SrCd2Ge2 (I4/mmm) by rev-vdW-DF2 (remark: doubtful: it includes the strain energy of another functional's geometry) -> ΔEf -0.32 eV per atom
YNiIr2B2 (Cmmm) by r2SCAN -> density of states at the Fermi level with spin-orbit coupling 0.31 per eV per atom, cohesive energy per atom with spin-orbit coupling (SOC) 6.32 eV per atom
Ba6RhAu2 (Pnnm) by r2SCAN -> principal EFG component Vzz at the Rh site 0.72 ×10²¹ V/m²
CaW2B6 (Immm) by r2SCAN -> density of states at the Fermi level with spin-orbit coupling 0.28 per eV per atom, cohesive energy per atom with spin-orbit coupling (SOC) 6.42 eV per atom
KAgCu2Cl4 (I222) by HSE06 -> computed E_gap 3.11 eV
BaMgF4 (Cmc21), (100) surface, ending in BaMgF4 over BaMgF4, from the bulk band edges by r2SCAN -> VBM depth below vacuum 7.50 eV
CoSnS (Pmn2_1) by r2SCAN -> density of states at the Fermi level 0.41 per eV per atom
Rb3AgMo2O8 (P-3m1) by r2SCAN -> ΔE(VB1–VB2) 0.00 eV
Na3TcN3 (P2_1/c) by HSE06 -> computed smallest direct gap 2.53 eV, computed band gap in the presence of spin-orbit coupling 2.35 eV
CrRuRh4 (C2/m) by r2SCAN -> number of electrons in occupied 3d states per Cr atom 4.9, barycentre of the filled part of the Cr 3d band referenced to the Fermi energy -2.29 eV, number of electrons in occupied 4d states per Ru atom 7.2, barycentre of the filled part of the Ru 4d band referenced to the Fermi energy -3.00 eV, number of electrons in occupied 4d states per Rh atom 8.2, barycentre of the filled part of the Rh 4d band referenced to the Fermi energy -3.08 eV
ScZrSi2As2 (P4mm) by r2SCAN -> lowest zone-center optical phonon frequency (negative if imaginary) 75.94 cm^-1
Mg4PtBi (C2/c) by r2SCAN -> principal EFG component Vzz at the Bi site 22.3 ×10²¹ V/m², Bi-site field-gradient asymmetry parameter 0.97, Bi NQCC (absolute value) 228 MHz, Bi NQR frequency ν_NQR (highest line) 34.8 MHz
Cs4Mg2Cd2Sb3P (Fmm2), at a pressure of 1.5 GPa by MACE-MPA-0 (machine-learned potential) -> mean atomic volume 33.8 Å3/atom
Mg2YAg (F-43m) by PET-OMAD-S (machine-learned potential) -> longitudinal wave velocity of the polycrystalline aggregate 4.145 km/s, transverse sound velocity vt of the polycrystalline aggregate 2.145 km/s, Debye temperature from elastic constants 256.5 K
Hg2ZnTe3 (P-3m1) by r2SCAN -> computed E_gap 0.00 eV
Ti2MoAl (Fm-3m) by r2SCAN -> shortest Ti–Al distance 2.74 Å, shortest Ti–Mo distance 2.74 Å